Calculated properties

In4SbAs3 [P-43m] by DFT (PBE) -> volume of the conventional unit cell 248.3 Å³, number of atoms in the cell 8
Sc2ZrInO [P4/mmm, No. 123] by DFT (PBEsol) -> cell volume 85.97 Å³, number of atoms in the cell 5